Task: estimate the r2SCAN result for Bᵢ in amorphous Hf₀.₁₆₆₇Si₀.₁₆₆₇O₀.₆₆₆₇ (averaged over sites) (remark: the same calculation in HSE06 failed its lab check; a learned potential made the glass).
Answer: (3+/2+) thermodynamic transition level above the valence band edge 3.24 eV, (2+/+) thermodynamic transition level above the valence band edge 1.91 eV and (3+/+) thermodynamic transition level above the valence band edge 2.57 eV

Task: estimate the HSE06 result for C_P in YP₅ (P2₁/m) (Wyckoff 4f, x = 0.38, y = 0.59, z = 0.05).
Answer: (+/0) thermodynamic transition level above the valence band edge 0.27 eV, (+/0) thermodynamic transition level below the conduction band edge 0.43 eV, (0/-) thermodynamic transition level above the valence band edge 0.32 eV and (0/-) thermodynamic transition level below the conduction band edge 0.39 eV

Q: What does r²SCAN with HSE06 band edges give for C_N in Zn₄P₆N₁₂S (I-43m)?
A: The (+/0) thermodynamic transition level above the valence band edge is 0.53 eV, the (+/0) thermodynamic transition level below the conduction band edge is 5.29 eV, the (0/-) thermodynamic transition level above the valence band edge is 2.51 eV and the (0/-) thermodynamic transition level below the conduction band edge is 3.31 eV.

Task: estimate the HSE06 result for interstitial F in SrCaF4 (R-3m).
Answer: (+/0) thermodynamic transition level above the valence band edge 0.62 eV, (+/0) thermodynamic transition level below the conduction band edge 8.42 eV, (0/-) thermodynamic transition level above the valence band edge 1.86 eV and (0/-) thermodynamic transition level below the conduction band edge 7.18 eV

Task: estimate the r²SCAN with HSE06 band edges result for Li on Mg's site in BiMgVO5 (P21/c).
Answer: (0/-) thermodynamic transition level above the valence band edge 0.90 eV and (0/-) thermodynamic transition level below the conduction band edge 3.50 eV

Task: estimate the r²SCAN with HSE06 band edges result for F_Se in wurtzite-stannite CdCu₂SiSe₄ (Wyckoff position 4b at (0.23, 0.16, 0.64)) (remark: further charges may be stable).
Answer: (+/-) thermodynamic transition level above the valence band edge 1.54 eV and (+/-) thermodynamic transition level below the conduction band edge 0.03 eV

Task: estimate the HSE06 result for the Al_Zr–Ca_Zr center in m-ZrO₂ (remark: the host may rearrange around Al_Zr–Ca_Zr(+1); a lower state of Al_Zr–Ca_Zr(+1) may be missing; the host may rearrange around Al_Zr–Ca_Zr(0)).
Answer: (+/0) thermodynamic transition level above the valence band edge 0.60 eV and (+/0) thermodynamic transition level below the conduction band edge 4.60 eV

Task: estimate the r2SCAN result for the Lu_Hf–V_O center in monoclinic HfO₂ (P2₁/c).
Answer: (+/0) thermodynamic transition level above the valence band edge 3.11 eV, (0/-) thermodynamic transition level above the valence band edge 3.78 eV and (-/2-) thermodynamic transition level above the valence band edge 4.74 eV

Task: estimate the HSE06 result for Liᵢ in B1 BaO.
Answer: (+/0) thermodynamic transition level above the valence band edge 3.32 eV and (+/0) thermodynamic transition level below the conduction band edge 0.00 eV

Task: estimate the HSE06 result for Ga_Cd in GaCdON (Pca2₁).
Answer: (+/0) thermodynamic transition level above the valence band edge 1.63 eV and (+/0) thermodynamic transition level below the conduction band edge 0.02 eV

Q: What does r²SCAN with HSE06 band edges give for Cu_Ba in Cu₂BaGeS₄ (P3₁21) (remark: further charges may be stable)?
A: The (-/3-) thermodynamic transition level above the valence band edge is 2.12 eV and the (-/3-) thermodynamic transition level below the conduction band edge is 0.26 eV.

Task: estimate the r²SCAN with HSE06 band edges result for Hᵢ in SrSF (Cmce).
Answer: (0/-) thermodynamic transition level above the valence band edge 0.70 eV and (0/-) thermodynamic transition level below the conduction band edge 2.03 eV

Task: estimate the HSE06 result for V_N in Ga₂MgSiN₄ (I-42m).
Answer: (0/-) thermodynamic transition level above the valence band edge 3.78 eV and (0/-) thermodynamic transition level below the conduction band edge 0.41 eV